## Al$_4$Ga$_3$PdBa$_2$ (P-4m2, #115)
r²SCAN results
nearest neighbours (Ga–Al): 2.58 Å
nearest neighbours (Pd–Al): 2.58 Å
nearest neighbours (Ba–Ga): 3.44 Å

## AgAu$_2$PdCa$_4$ (R-3m, #166), (11-20) surface, film 5.0 angstroms in thickness
HSE results
calculated band gap: 0.00 eV